DFT results

r²SCAN run on Y3Mg3CuZnGa (No. 174) finished: volume = 22.2 Å³ per atom
r²SCAN run on Nb3Ir5 (No. 38) finished: volume = 15.4 Å³ per atom
r²SCAN+rVV10 run on Ca3AsP (No. 14) finished: volume = 26.4 Å³ per atom
r²SCAN+rVV10 run on Rb2NaHoCl6 (No. 87) finished: volume = 28.6 Å³ per atom
r²SCAN+rVV10 run on Ba4SnP4 (P42/nmc) finished: volume = 32.8 Å³ per atom
MS0 run on MnCoPtAl (No. 216) finished: volume = 13.1 Å³ per atom
r²SCAN run on Na4ZnU3N8 (No. 166) finished: volume = 14.1 Å³ per atom
r²SCAN+U+rVV10 run on MnCrI4 (No. 12) finished: volume = 33.4 Å³ per atom
r²SCAN-L run on inverse Heusler Co2NiGa finished: volume = 11.4 Å³ per atom
r²SCAN run on Sr3RhO5 (P21/m) finished: volume = 14.9 Å³ per atom
r²SCAN run on Co2Al2SiGe (Imma) finished: volume = 13.6 Å³ per atom
LAK run on Ti2InZn (P4/mmm) finished: volume = 18.0 Å³ per atom